Measurements on TlNiCl3 (P63/mmc) find a Néel temperature of 13 K (magnetic susceptibility). According to r2SCAN+U fit to orders, Monte Carlo, TlNiCl3 [Pm-3m] (transition: Néel) has an antiferromagnetic ordering temperature T_N by total-energy mapping of 337 K. According to r2SCAN+U+rVV10 fit to orders, Monte Carlo, tetragonal Cs2MnCl5 [P4/mmm] (transition: Néel) has an antiferromagnetic ordering temperature T_N by total-energy mapping of 57 K. At the r2SCAN+rVV10 fit to orders, Monte Carlo level, triclinic MnCrOF5 [P1] (transition: Néel) shows an antiferromagnetic ordering temperature T_N by total-energy mapping of 101 K. Experimentally, BaFe2O4 (Cmc21) has a Néel temperature of 900 K. At the r2SCAN+U fit to orders, Monte Carlo level, orthorhombic BaFe2O4 [Ima2] (transition: Néel) shows an antiferromagnetic ordering temperature T_N by total-energy mapping of 732 K. In the lab, CaMn2O4 (orthorhombic, Pbcm) shows a Néel temperature of 225 K. At the r2SCAN+U+rVV10 fit to orders, Monte Carlo level, orthorhombic CaMn2O4 [Cmcm] (transition: Néel) shows an antiferromagnetic ordering temperature T_N by total-energy mapping of 173 K. At the r2SCAN+U fit to orders, Monte Carlo level, monoclinic CoFeO(PO4) [C2/c] (transition: Néel) shows an antiferromagnetic ordering temperature T_N by total-energy mapping of 239 K. At the r2SCAN+U fit to orders, Monte Carlo level, tetragonal Cs2CoPdF6 [P4/mmm] shows an antiferromagnetic ordering temperature T_N by total-energy mapping of 536 K. When SrVHO2 (P4/mmm) is measured, the Néel temperature is 378 K. According to r2SCAN fit to orders, Monte Carlo, tetragonal SrVHO2 [P4/mmm] has an antiferromagnetic ordering temperature T_N by total-energy mapping of 427 K.